First-principles data

Formula, Space group, Theory, Result
monoclinic InGa3N4, Cm, MACE-MPA-0 (machine-learned potential), volume of the conventional unit cell 202.2 Å³; number of formula units Z 2
Zr2ReCN, P4/nmm, r2SCAN, unit cell volume (10 atoms) 130.0 Å³; volume per atom 13.00 Å³
trigonal ZrPb3S4Se4, P3m1, PBE+D3(BJ), unit cell volume 291.2 Å³; number of formula units Z 1
orthorhombic MgSn3Zn2O6, Cmm2, rev-vdW-DF2, unit cell volume 434.2 Å³; number of formula units Z 2
Zr3Pt2NiGe3, P3m1, PBEsol, unit cell volume (9 atoms) 165.1 Å³; volume per atom 18.34 Å³
tetragonal SrCaZr2O6, I-42m, MACE-MPA-0 (machine-learned potential), unit-cell volume 280.4 Å³; number of formula units Z 2
tetragonal Cs2OsO2Cl4, I4/mmm, MACE-MPA-0 (machine-learned potential), volume of the conventional unit cell (18 atoms) 577.8 Å³
monoclinic TaNb3S8, P2/m, PBEsol, cell volume 226.8 Å³; number of formula units Z 1; volume per atom 18.90 Å³
K2PbSn2Se4, C2/m, HSE06, cell volume V (Z = 2) 569.4 Å³
trigonal Li2CeN2, P-3m1, PET-OMat-S (machine-learned potential), cell volume 60.81 Å³; number of formula units Z 1; volume per atom 12.16 Å³
orthorhombic K2TaBiO6, Amm2, PBEsol, unit-cell volume 273.5 Å³; number of formula units Z 2; volume per atom 13.67 Å³
rhombohedral nickel subsulphide, -, RPBE, "volume of the conventional unit cell (hexagonal axes, 15 atoms) 208.7 Å³"
tetragonal Pb4ZnS5, I-4m2, PBEsol, cell volume 614.0 Å³; number of formula units Z 2
monoclinic Sn6SSe2Te3, C2/m, PBE, volume of the unit cell (24 atoms) 711.3 Å³
rhombohedral bismuth triselenide, R-3m, PBE+D3(BJ), volume of the unit cell (hexagonal axes) 422.9 Å³; number of atoms in the cell 15
rhombohedral PbCdTe2, R3m, r2SCAN, cell volume (hexagonal axes) 491.7 Å³; number of formula units Z 3